Simulation summary

ReCl5 (rhenium pentachloride) in P2_1/c
functional: r2SCAN+rVV10
density of states at the Fermi level: 0.49 per eV per atom

ZnMg11Ca in C2/m
functional: DFT-r2SCAN
density of states at the Fermi level: 0.36 per eV per atom

Ru2CaB2 in C2/c
functional: DFT-r2SCAN
density of states at the Fermi level: 0.41 per eV per atom

pyrite-type lead dioxide
functional: DFT-r2SCAN
density of states at the Fermi level: 0.043 per eV per atom

Sn2Co21B6 in Fm-3m
functional: DFT-r2SCAN
density of states at the Fermi level: 0.93 per eV per atom

Sn6MgLa in P4/mmm
functional: DFT-r2SCAN
density of states at the Fermi level: 0.47 per eV per atom

Sn16Rh4Ba3 in I4/mmm
functional: DFT-r2SCAN
density of states at the Fermi level: 0.45 per eV per atom

Pd3Te8 in R-3
functional: r2SCAN+rVV10
density of states at the Fermi level: 0.47 per eV per atom

GaCu2La in R-3m
functional: DFT-r2SCAN
density of states at the Fermi level: 0.67 per eV per atom

Ti3Te4 in C2/m
functional: r2SCAN+rVV10
density of states at the Fermi level: 0.54 per eV per atom

Hf2BN in Cmcm
functional: DFT-r2SCAN
density of states at the Fermi level: 0.24 per eV per atom

NiFeLaSi2 in I-4m2
functional: DFT-r2SCAN
density of states at the Fermi level: 0.77 per eV per atom

GaRu4Hf3 in Pmmm
functional: DFT-r2SCAN
density of states at the Fermi level: 0.30 per eV per atom

VNi15Ge4 in P4/mmm
functional: DFT-r2SCAN
density of states at the Fermi level: 0.26 per eV per atom

Pt4Y3Si6 in P2_1/m
functional: DFT-r2SCAN
density of states at the Fermi level: 0.33 per eV per atom

CuRh2V in P4/mmm
functional: DFT-r2SCAN
density of states at the Fermi level: 0.50 per eV per atom

Pd2SrSi in Pmmn
functional: DFT-r2SCAN
density of states at the Fermi level: 0.36 per eV per atom

Zr2YbH7 in I4mm
functional: DFT-r2SCAN
density of states at the Fermi level: 0.096 per eV per atom

Ru4TiSr10O20 in I4/mmm
functional: DFT-r2SCAN
density of states at the Fermi level: 0.18 per eV per atom

AlInSrGe2 in P3m1
functional: DFT-r2SCAN
density of states at the Fermi level: 0.068 per eV per atom

ZnAgSr in Pnma
functional: DFT-r2SCAN
density of states at the Fermi level: 0.56 per eV per atom

RhNiSr2Ge2 in Ibam
functional: r2SCAN+rVV10
density of states at the Fermi level: 0.47 per eV per atom

Hf3GeN2 in P6_3/mmc
functional: DFT-r2SCAN
density of states at the Fermi level: 0.28 per eV per atom

RuPtSr2O6 in C2/m
functional: DFT-r2SCAN
density of states at the Fermi level: 0.16 per eV per atom

SnGaPdBa in R3m
functional: DFT-r2SCAN
density of states at the Fermi level: 0.53 per eV per atom

Sn2Sc2Sr2O in I4/mmm
functional: DFT-r2SCAN
density of states at the Fermi level: 0.051 per eV per atom

HgPdNa in Imma
functional: DFT-r2SCAN
density of states at the Fermi level: 0.26 per eV per atom

CuY2Se4 in P2_1/m
functional: DFT-r2SCAN
density of states at the Fermi level: 0.070 per eV per atom

Au5RhCa6 in Immm
functional: DFT-r2SCAN
density of states at the Fermi level: 0.58 per eV per atom

Zr9ScO20 in P1
functional: DFT-r2SCAN
density of states at the Fermi level: 0.24 per eV per atom

Pt4Co in I4/mmm
functional: DFT-r2SCAN
density of states at the Fermi level: 1.04 per eV per atom

Ni4HoB in P6/mmm
functional: DFT-r2SCAN
density of states at the Fermi level: 0.37 per eV per atom